{"formula": "Al12 Bi2 O27 Sr6", "sg": "R3, rhombohedral", "xc": "r²SCAN shifted to the HSE06 gap with spin–orbit coupling", "real part of the refractive index at 589 nm with the electric field perpendicular to c": 1.78, "refractive index at 589 nm for light polarized along c": 1.79}